First-principles data

DFT-PBEsol run on MnCaGe2O7 [C2], Cl on the O site (Cl_O) (site 2 of 4), 1 in 21 finished: total spin magnetic moment of the cell = 10 Bohr magnetons, largest local spin magnetic moment μ_spin = 3.122 Bohr magnetons